Simulation summary

We ran DFT-PBEsol on Nb6InGa (space group Pm-3) and found that its theoretical band gap is 0.00 eV.
We ran hybrid DFT (HSE06) on K2HgGeS4 (space group I-42m) and found that its theoretical band gap is 3.20 eV.
We ran DFT (LDA) on TaNbSiC3 (space group P3m1) and found that its theoretical band gap is 0.00 eV.
When TaNb2W3C3 (space group P3m1) is calculated with HSEsol, the theoretical band gap is 0.00 eV.